formula, symmetry, case, theory, remark, result, experiment
Ni5Cr, "P4/mmm, tetragonal", -, PBEsol+DMFT, -, γel 58.668 mJ/(mol K²), -
BiTiH, "P4/nmm, tetragonal", -, r2SCAN+rVV10, -, formation energy relative to the convex hull 5 meV/atom; atomisation energy per atom 3.65 eV per atom; DOS at EF 0.45 per eV per atom; unrenormalized Sommerfeld coefficient γ0 3.18 mJ/(mol K²); ρ_calc 8.48 g/cm³; ΔEf with SOC -0.370 eV per atom, -
ZnNaP, "P4/nmm, tetragonal", -, r²SCAN, -, 50 K vibrational entropy 8.1 J/(mol K); 100 K vibrational entropy 30.3 J/(mol K); 200 K vibrational entropy 69.3 J/(mol K); 298 K vibrational entropy 96.3 J/(mol K); 600 K vibrational entropy 146.7 J/(mol K); 1000 K vibrational entropy 184.5 J/(mol K), -
MoAs2, "C2/m, monoclinic", -, PBEsol+DMFT, -, γel 2.679 mJ/(mol K²), -
PtSrN, "P4/mmm, tetragonal", -, r²SCAN, -, formation energy relative to the convex hull 21 meV/atom; atomisation energy per atom 4.89 eV per atom; DOS at EF 0.31 per eV per atom; unrenormalized Sommerfeld coefficient γ0 2.19 mJ/(mol K²); ρ_calc 8.64 g/cm³; ΔEf with SOC -0.789 eV per atom, -
ZnAgMn, "P4/nmm, tetragonal", -, PBEsol+DMFT, -, γel 5.856 mJ/(mol K²), -
PtMoHf2, "Fm-3m, cubic", -, PET-OMAD-S (machine-learned potential), -, frequency of the lowest Γ-point optical mode (negative values denote imaginary frequencies) 129.6 cm-1; average linear CTE at 300 K 7.638 ppm/°C; overall Grueneisen parameter (T = 300 K) 1.782; constant-pressure heat capacity at 300 K 97.36 J/(mol K); S_298.15 151.04 J/(mol K), -
AlCo2ZrSc, "Imm2, orthorhombic", -, r²SCAN, -, formation energy relative to the convex hull 70 meV/atom; atomisation energy per atom 4.93 eV per atom; DOS at EF 0.53 per eV per atom; unrenormalized Sommerfeld coefficient γ0 6.20 mJ/(mol K²); ρ_calc 5.85 g/cm³, -
Ag2AsS2, "C2/m, monoclinic", -, r²SCAN, -, formation energy relative to the convex hull 61 meV/atom; atomisation energy per atom 3.01 eV per atom; DOS at EF 0.13 per eV per atom; unrenormalized Sommerfeld coefficient γ0 1.55 mJ/(mol K²); ρ_calc 5.15 g/cm³, "Ag2AsS2 (dervillite, P2/c): density = 5.62 g/cm³ (X-ray)"
α-SbO2, -, -, r²SCAN, -, 50 K vibrational entropy 0.16 k_B per atom; 100 K vibrational entropy 0.59 k_B per atom; 200 K vibrational entropy 1.54 k_B per atom; 298 K vibrational entropy 2.36 k_B per atom; 600 K vibrational entropy 4.15 k_B per atom; 1000 K vibrational entropy 5.60 k_B per atom, standard entropy = 127 J/(mol K) for Sb2O4 (orthorhombic)
Al2AuTi5, "I4/mmm, tetragonal", -, r²SCAN, -, formation energy relative to the convex hull 65 meV/atom; atomisation energy per atom 4.61 eV per atom; DOS at EF 0.69 per eV per atom; unrenormalized Sommerfeld coefficient γ0 12.96 mJ/(mol K²); ρ_calc 6.14 g/cm³; ΔEf with SOC -0.368 eV per atom, -
CrV, "Fd-3m, cubic", -, r²SCAN, -, formation energy relative to the convex hull 81 meV/atom; atomisation energy per atom 4.00 eV per atom; DOS at EF 1.05 per eV per atom; unrenormalized Sommerfeld coefficient γ0 4.94 mJ/(mol K²); ρ_calc 6.90 g/cm³, -
Al2Fe5Cr, "I4/mmm, tetragonal", -, r²SCAN, -, formation energy relative to the convex hull 179 meV/atom; atomisation energy per atom 4.25 eV per atom; DOS at EF 0.60 per eV per atom; unrenormalized Sommerfeld coefficient γ0 11.20 mJ/(mol K²); ρ_calc 6.39 g/cm³, -
CuAg2Sb, "P4/mmm, tetragonal", -, r²SCAN, -, formation energy relative to the convex hull 131 meV/atom; atomisation energy per atom 2.91 eV per atom; DOS at EF 0.27 per eV per atom; unrenormalized Sommerfeld coefficient γ0 2.56 mJ/(mol K²); ρ_calc 9.37 g/cm³; ΔEf with SOC 0.133 eV per atom, -
a-Ge14S47Se23Te16, -, -, r2SCAN+rVV10, a learned potential made the glass, vibrational entropy (300 K) 4.51 k_B per atom; zero-point energy (ZPE) 33.9 meV/atom, -
SnNi2Co, "P4/mmm, tetragonal", -, PBEsol+DMFT, -, γel 36.524 mJ/(mol K²), -
TmPtAl, Pnma, -, r²SCAN, 4f levels left out, formation energy relative to the convex hull 0.0 meV/atom; DOS at EF 0.39 per eV per atom; unrenormalized Sommerfeld coefficient γ0 2.79 mJ/(mol K²); ρ_calc 11.44 g/cm³; ΔEf with SOC -1.277 eV per atom, -
a-Ge9As5In5Se81, -, -, r2SCAN+rVV10, a learned potential made the glass, vibrational entropy (300 K) 5.15 k_B per atom; zero-point energy (ZPE) 25.5 meV/atom, -
Ga2MnTi8, "Immm, orthorhombic", -, r²SCAN, -, formation energy relative to the convex hull 38 meV/atom; atomisation energy per atom 4.45 eV per atom; DOS at EF 0.59 per eV per atom; unrenormalized Sommerfeld coefficient γ0 15.3 mJ/(mol K²); ρ_calc 5.38 g/cm³, -
La2Be2GeO7, P-421m, -, r²SCAN, -, 50 K vibrational entropy 11 J/(mol K); 100 K vibrational entropy 48 J/(mol K); 200 K vibrational entropy 131 J/(mol K); 298 K vibrational entropy 206 J/(mol K); 600 K vibrational entropy 378 J/(mol K); 1000 K vibrational entropy 521 J/(mol K), -
In2CoSc3, "P4/mmm, tetragonal", -, PBEsol+DMFT, -, γel 15.036 mJ/(mol K²), -
Ti3S4, "P63/m, hexagonal", -, r²SCAN, -, formation energy relative to the convex hull 0.0 meV/atom; atomisation energy per atom 5.36 eV per atom; DOS at EF 0.27 per eV per atom; unrenormalized Sommerfeld coefficient γ0 4.41 mJ/(mol K²); ρ_calc 3.40 g/cm³, Ti3S4 (phase not stated): density = 3.75 g/cm³
Ni3In7 with Zn on 2 of 6 Ni sites, -, -, r²SCAN, -, volumetric change from elements to compound -6.48 %; formation energy -0.0924 eV/atom; E_hull (compound itself excluded from the hull) 0.038 eV/atom, -
PdPt2Ta, "Pmmn, orthorhombic", "(001) biaxial strain, ε = -1.6%", PBEsol+DMFT, -, γel 3.524 mJ/(mol K²), -